Crystal & Space group & System & Method & Remark & Surface formation energy [J/m²] \\
\hline
rhombohedral Pd$_{3}$AuBi$_{6}$Sb$_{2}$ & R-3 & (0001) surface plane, 7.9-Å-thick slab & r2SCAN meta-GGA & doubtful: the cells may differ in a second way, such as a distortion that only some of them made, so their differences needn't come from the stated change & 0.41 \\
orthorhombic NbNiP$_{2}$ & Pnma & (100) surface plane, top layer P, then P and NbNi & r2SCAN meta-GGA & - & 1.76 \\